Within r²SCAN, titanium diphosphide (Pnma) is found to have a ħω_p (intraband, unscreened) of 2.28 eV, a smallest principal value of unscreened ħω_p of 1.71 eV, an opaque-surface solar absorptance α_sol of 48 %, a luminous transmittance T_lum for a 10 nm thin film of 17 % and an avg. Im ε_inter for λ from 800 to 2500 nm of 24. Within r2SCAN + SOC, electrons in K4Na2TeO6 (P21/c) is found to have a Seebeck coefficient (1e+18 cm⁻³ doping, 900 K) of -538 μV K⁻¹, a Seebeck coefficient (1e+19 cm⁻³ doping, 900 K) of -341 μV K⁻¹ and a Seebeck coefficient (1e+20 cm⁻³ doping, 900 K) of -159 μV K⁻¹. Ta2Nb3Mo (Cmmm) was studied in r²SCAN, where its principal component of the electric field gradient at the molybdenum site equals -1.21 ×10²¹ V/m², its η_Q(Mo) equals 0.44, its absolute value of the nuclear quadrupole coupling constant of molybdenum equals 0.641 MHz and its highest NQR transition frequency for Mo equals 0.186 MHz. Cl_O in lutetium aluminum garnet (Lu3Al5O12) was studied in HSE, where its (+/0) level relative to the valence band maximum equals 5.97 eV, its (+/0) level's depth below the conduction band minimum equals 0.67 eV, its (0/-) level relative to the valence band maximum equals 6.05 eV and its (0/-) level's depth below the conduction band minimum equals 0.58 eV. TiFePd2 (I4/mmm) was studied in EAM (force field), where its elastic stiffness c44 equals 67.92 GPa, its Voigt-Reuss-Hill Poisson ratio ν_VRH equals 0.375, its longitudinal sound velocity v_l (polycrystalline) equals 4.862 km s⁻¹, its polycrystalline shear wave velocity equals 2.175 km s⁻¹ and its Debye characteristic temperature from elastic data equals 297.4 K. Within r²SCAN, barium metaborate (Imma) is found to have an E_form of -2.87 eV atom⁻¹. Within r²SCAN, Rh4Pd4Ge (I4/mmm) is found to have a total magnetic moment per atom of 0.00 Bohr magnetons per atom. Mo on Ta's site in CsTa3O6(SeO3)2 (P-3m1) (site 2d at 1/3 2/3 0.3, in the growth that favours it most) was studied in r2SCAN with HSE06 band edges (remark: further charges may be stable), where its defect formation energy ΔH_D,q (q = +1, E_F = E_V) equals -2.63 eV, its defect formation energy ΔH_D,q (q = -1, E_F = E_V) equals 3.68 eV and its defect formation energy ΔH_D,q (q = -2, E_F = E_V) equals 6.70 eV.